{"formula": "rhombohedral InAl4AsSb4", "sg": "R3m", "xc": "SCAN", "remark": "doubtful: it includes the strain energy of another functional's geometry", "E_form [eV atom⁻¹]": -0.24}